First-principles data

DFT (r2SCAN) run on VWGe4 [C2/m], -0.8% (100) biaxial strain finished: maximum first-shell bond length around vanadium = 2.783 Å, strain component in the direction normal to (100) = 0.392 %